Simulation summary

When HgIn2S4 thiospinel is calculated with DFT (r2SCAN), the total magnetic moment per atom is 0.00 μB/atom. We ran DFT (r2SCAN) on Ca3In2Ga4 [P3m1] (remark: metallic, and in good metals electrons carry most of the heat) and found that its B/G ratio is 1.27, its longitudinal speed of sound is 4.55 km s⁻¹, its transverse sound velocity is 2.82 km s⁻¹, its Debye sound velocity v_D is 3.11 km s⁻¹, its T_D is 326 K and its minimum lattice thermal conductivity is 0.70 W m⁻¹ K⁻¹.